MACE-MPA-0 (machine-learned potential) predicts that Al<sub>4</sub>NSb<sub>3</sub> (space group I-42m, #121) (+4.5% axial strain along [110] at fixed cross-section) has a lowest optical phonon at the zone centre (negative if imaginary) of 69.90 cm⁻¹.
PET-OMat-S (machine-learned potential) predicts that Li<sub>7</sub>O<sub>2</sub>I<sub>3</sub> (space group I4/mmm, #139) (lattice fixed to that of Li<sub>7</sub>O<sub>2</sub>Br<sub>3</sub>) has a lowest optical phonon at the zone centre (negative if imaginary) of 50.15 cm⁻¹.
MACE-MPA-0 (machine-learned potential) gives In2PSb (space group P3m1) a lowest optical phonon at the zone centre (negative if imaginary) of 30.18 cm⁻¹.
DFT-HSE06 gives V<sub>2</sub>Mn (space group I4/mmm, #139) (-1.5% biaxial (110) strain at constant perpendicular cell length) a lowest optical phonon at the zone centre (negative if imaginary) of 255.1 cm⁻¹.
PET-OMat-S (machine-learned potential) gives NbVFe (space group Imma, #74) (-1.2% equibiaxial strain in (010)) a lowest optical phonon at the zone centre (negative if imaginary) of 108.7 cm⁻¹.
DFT-r2SCAN predicts that NbTi<sub>2</sub>AlB (space group P4/mmm, #123) (lattice fixed to that of HfTi<sub>2</sub>AlB) has a lowest optical phonon at the zone centre (negative if imaginary) of 152.0 cm⁻¹.
DFT-r2SCAN gives Hf<sub>2</sub>V<sub>3</sub>Co (space group R-3m, #166) (+2% axial strain along [11-20] at fixed cross-section) a lowest optical phonon at the zone centre (negative if imaginary) of 94.72 cm⁻¹.
PET-OMat-S (machine-learned potential) gives AgBa<sub>2</sub>Br<sub>5</sub> (space group C2/c, #15) a lowest optical phonon at the zone centre (negative if imaginary) of 14.64 cm⁻¹.